When MoSTe (R3m) is calculated with rev-vdW-DF2, the unit cell volume (hexagonal axes) is 190.4 Å³, the number of formula units Z is 3 and the volume per atom is 21.15 Å³.

We ran HSE06 on MgHfAs2 (C2/m, No. 12) and found that its unit cell volume (Z = 2) is 164.3 Å³.